Calculated properties

With r²SCAN, we obtain for In3Cr on a-HfO2 (remark: a learned potential made the glass; this method failed a lab check: effective work function on HfO₂) a WF_eff of 3.820 eV.